Calculated properties

DD-r2SCANH with spin-orbit coupling predicts that yttrium oxybromide (YOBr) (P4/nmm) has an offset of the lowest direct gap above the band gap computed with DD-r²SCANH of 0.00 eV.
r2SCAN+U+rVV10 gives MnCaNaF$_{6}$ (P2$_{1}$) a ρ of 3.37 g/cc and an E$_{hull}$ (compound itself excluded from the hull) of 57 meV atom⁻¹.